Task: estimate the rev-vdW-DF2 result for GeIn2S2Te2 in R3m.
Answer: cell volume (hexagonal axes, 21 atoms) 539.2 Å³

Q: What does r2SCAN give for Sr15Mg16Si16 in I4mm, no. 107?
A: The cell volume (94 atoms) is 2467 Å³.

Task: estimate the r2SCAN result for Ge3C in P-4m2, no. 115.
Answer: cell volume (4 atoms) 67.79 Å³ and volume per atom 16.95 Å³

Task: estimate the PBE+D3(BJ) result for NbReS2Se2 in P3m1, no. 156.
Answer: cell volume 113.1 Å³ and number of formula units Z 1

Task: estimate the PET-OMAD-S+D3(BJ) (machine-learned potential) result for MgO in Fm-3m.
Answer: cell volume 73.10 Å³, number of atoms in the cell 8 and volume per atom 9.137 Å³

Task: estimate the PBEsol result for PbAg2SiSTe3 in Cm, no. 8.
Answer: cell volume (16 atoms) 448.1 Å³

Task: estimate the HSE06 result for YZnAsO in R-3m.
Answer: cell volume (hexagonal axes, Z = 6) 419.3 Å³

Task: estimate the r²SCAN+rVV10 result for Na5NbS4Cl2 in Amm2.
Answer: cell volume 596.6 Å³, number of formula units Z 2 and volume per atom 24.86 Å³

Task: estimate the MACE-MPA-0 (machine-learned potential) result for MgLaNS in Pmc21, no. 26.
Answer: cell volume 160.9 Å³, number of formula units Z 2 and volume per atom 20.11 Å³

Q: What does PBE give for AlB2-type TiB2 in P6/mmm?
A: The cell volume (3 atoms) is 25.68 Å³ and the volume per atom is 8.561 Å³.

Q: What does LDA give for CeRu4P12 in Im-3?
A: The cell volume (Z = 2) is 505.9 Å³.

Task: estimate the PET-MAD-S 1.6 (machine-learned potential) result for CaGaIn5 in P4/mmm, no. 123.
Answer: cell volume (Z = 1) 180.9 Å³ and volume per atom 25.85 Å³

Q: What does r²SCAN+rVV10 give for FeTaSe3 in P21/m, no. 11?
A: The cell volume is 219.2 Å³, the number of atoms in the cell is 10 and the volume per atom is 21.92 Å³.

Task: estimate the LDA result for PbSi2Ge3 in P3m1, no. 156.
Answer: cell volume (Z = 2) 277.4 Å³

Q: What does PBE give for La10Ge3Si3 in P-62m, no. 189?
A: The cell volume is 483.8 Å³ and the number of atoms in the cell is 16.

Task: estimate the MACE-MPA-0 (machine-learned potential) result for HfTiSiGe in Pm, no. 6.
Answer: cell volume (8 atoms) 132.7 Å³

Q: What does PBEsol give for Zr3TiSe8 in I-42m?
A: The cell volume is 554.4 Å³ and the number of formula units Z is 2.

Q: What does r²SCAN+rVV10 give for SrLaTcN4 in Pnma, no. 62?
A: The cell volume is 437.1 Å³, the number of formula units Z is 4 and the volume per atom is 15.61 Å³.

Task: estimate the r2SCAN result for NaLuRhSb in F-43m, no. 216.
Answer: cell volume (Z = 4) 302.8 Å³

Task: estimate the r2SCAN result for Si2O(BO3)2 in C2.
Answer: cell volume 281.2 Å³ and number of formula units Z 2

Q: What does LDA give for W2SeTe3 in C2/m, no. 12?
A: The cell volume is 558.2 Å³ and the number of formula units Z is 4.

Task: estimate the PBE result for PdNiSi2 in P21/m, no. 11.
Answer: cell volume 109.5 Å³ and number of atoms in the cell 8

Task: estimate the PBEsol result for LaB2C2 in P4/mbm, no. 127.
Answer: cell volume (Z = 2) 113.3 Å³ and volume per atom 11.33 Å³

Task: estimate the r²SCAN+rVV10 result for RbIr4GaAl2Ge in P4/nmm, no. 129.
Answer: cell volume 625.3 Å³ and number of formula units Z 4

Task: estimate the r2SCAN result for PdPtAl4 in P4/mmm.
Answer: cell volume (6 atoms) 102.8 Å³ and volume per atom 17.14 Å³

Q: What does PET-MAD-S 1.6 (machine-learned potential) give for IrRh in Pmmn?
A: The cell volume (Z = 2) is 55.99 Å³ and the volume per atom is 14.00 Å³.

Task: estimate the HISS result for In2Al4N3As3 in P3m1, no. 156.
Answer: cell volume 210.9 Å³, number of formula units Z 1 and volume per atom 17.58 Å³

Task: estimate the MACE-MPA-0 (machine-learned potential) result for ZrSe2 in I-42d, no. 122.
Answer: cell volume (Z = 4) 441.0 Å³

Q: What does r2SCAN give for SrMg2GaSi in I4mm?
A: The cell volume (Z = 2) is 231.7 Å³ and the volume per atom is 23.17 Å³.

Task: estimate the HSE06 result for B20 CoSi in P213, no. 198.
Answer: cell volume (Z = 4) 82.98 Å³

Q: What does HSE06 give for CsAuS2 in P4/mbm, no. 127?
A: The cell volume is 240.3 Å³, the number of formula units Z is 2 and the volume per atom is 30.03 Å³.

Task: estimate the r2SCAN result for SrAs2O6 in P63/mcm, no. 193.
Answer: cell volume (18 atoms) 224.1 Å³